First-principles data

BaLaAg2Sb2 (P-3m1) | r2SCAN+rVV10 | G: 29.9 GPa | elastic modulus: 76.3 GPa | ν: 0.28 | crystallographic density Dx: 7.04 g/cm3 | bulk modulus B: 53.7 GPa | universal elastic anisotropy index: 0.67
trigonal Bi2Ge2Te5 | r2SCAN+rVV10 | G: 21.0 GPa | elastic modulus: 51.5 GPa | ν: 0.23 | crystallographic density Dx: 7.07 g/cm3 | bulk modulus B: 28.8 GPa | universal elastic anisotropy index: 1.8; vs measured: density 7.28 g/cm³ (trigonal, 87 K, from X-ray cell)
LaMnCuC (P4/nmm) | r2SCAN | G: 38.6 GPa | elastic modulus: 102 GPa | ν: 0.32 | crystallographic density Dx: 7.11 g/cm3 | bulk modulus B: 94.4 GPa | universal elastic anisotropy index: 1.9
MgCrBO4 (Pnma) | r2SCAN+U | G: 111 GPa | elastic modulus: 274 GPa | ν: 0.24 | crystallographic density Dx: 3.94 g/cm3 | bulk modulus B: 172 GPa | universal elastic anisotropy index: 0.26
DyRhIn5 (P4/mmm) | r2SCAN | G: 39.4 GPa | elastic modulus: 102 GPa | ν: 0.29 | crystallographic density Dx: 8.78 g/cm3 | bulk modulus B: 80.4 GPa | universal elastic anisotropy index: 0.08
SrGaAlSe4 (P4/nbm) | r2SCAN+rVV10 | G: 22.7 GPa | elastic modulus: 56.3 GPa | ν: 0.24 | crystallographic density Dx: 4.48 g/cm3 | bulk modulus B: 35.2 GPa | universal elastic anisotropy index: 0.36
Sr3Ni4P4 (Immm) | r2SCAN | G: 53.0 GPa | elastic modulus: 134 GPa | ν: 0.26 | crystallographic density Dx: 5.36 g/cm3 | bulk modulus B: 93.7 GPa | universal elastic anisotropy index: 0.15
PtHfO4 (P2/m) | r2SCAN | G: 37 GPa | elastic modulus: 97 GPa
La2CuSi (Amm2) | r2SCAN | G: 23 GPa | elastic modulus: 61 GPa
paramontroseite vanadium dioxide | r2SCAN+U | G: 73 GPa | elastic modulus: 187 GPa
Pd2Be (I4/mmm) | r2SCAN | G: 70.1 GPa | elastic modulus: 187 GPa | ν: 0.33 | crystallographic density Dx: 9.92 g/cm3 | bulk modulus B: 183 GPa | universal elastic anisotropy index: 0.63
CaIr3Si2 (Imma) | r2SCAN | G: 101 GPa | elastic modulus: 259 GPa
Ti5S4 (I4/m) | r2SCAN | G: 41.8 GPa | elastic modulus: 110 GPa | ν: 0.32 | crystallographic density Dx: 4.12 g/cm3 | bulk modulus B: 102 GPa | universal elastic anisotropy index: 3.3
TmAu (Cmcm) | r2SCAN | G: 16.5 GPa | elastic modulus: 46.8 GPa | ν: 0.42 | crystallographic density Dx: 13.5 g/cm3 | bulk modulus B: 96.3 GPa | universal elastic anisotropy index: 34
SnVO4 (Cmmm) | r2SCAN+U | G: 117 GPa | elastic modulus: 301 GPa | ν: 0.29 | crystallographic density Dx: 5.91 g/cm3 | bulk modulus B: 232 GPa | universal elastic anisotropy index: 1.3
Zr2CuAu (P4mm) | r2SCAN | G: 53.8 GPa | elastic modulus: 142 GPa | ν: 0.32 | crystallographic density Dx: 9.85 g/cm3 | bulk modulus B: 130 GPa | universal elastic anisotropy index: 0.34
LiMg8Au6 (R-3) | r2SCAN | G: 25 GPa | elastic modulus: 68 GPa
TaIO5 (Pm) | r2SCAN | G: 41 GPa | elastic modulus: 107 GPa
TiMn3Co4 (Im-3m) | r2SCAN | G: 106 GPa | elastic modulus: 268 GPa | ν: 0.26 | crystallographic density Dx: 7.77 g/cm3 | bulk modulus B: 187 GPa | universal elastic anisotropy index: 0.24
La2ScIr3Ge4 (P-4m2) | r2SCAN | G: 42.0 GPa | elastic modulus: 114 GPa | ν: 0.36 | crystallographic density Dx: 10 g/cm3 | bulk modulus B: 132 GPa | universal elastic anisotropy index: 0.19
ZrPt2Si2 (P4/nmm) | r2SCAN | G: 67.4 GPa | elastic modulus: 181 GPa | ν: 0.34 | crystallographic density Dx: 11.1 g/cm3 | bulk modulus B: 189 GPa | universal elastic anisotropy index: 0.37
Sr3Ag2Sn (Cmmm) | r2SCAN | G: 19.4 GPa | elastic modulus: 48.6 GPa | ν: 0.25 | crystallographic density Dx: 5.36 g/cm3 | bulk modulus B: 32.7 GPa | universal elastic anisotropy index: 0.14
Mn2CuZn6 (P6/mmm) | r2SCAN | G: 51.5 GPa | elastic modulus: 132 GPa | ν: 0.28 | crystallographic density Dx: 7.52 g/cm3 | bulk modulus B: 100 GPa | universal elastic anisotropy index: 0.32
Co2NiGaN (P4/mmm) | r2SCAN | G: 68.3 GPa | elastic modulus: 186 GPa | ν: 0.36 | crystallographic density Dx: 8.32 g/cm3 | bulk modulus B: 218 GPa | universal elastic anisotropy index: 2.1